Q: What does r2SCAN meta-GGA give for the (20-21) surface plane of SrLaPt8B2 [P6/mmm, #191]?
A: The γ_surf is 1.59 J m-2.

Task: estimate the HISS result for SiSe2 [C2221].
Answer: computed VBM–CBM gap 3.26 eV
In experiments on SiSe2 (phase not stated), the band gap is 2.4 eV.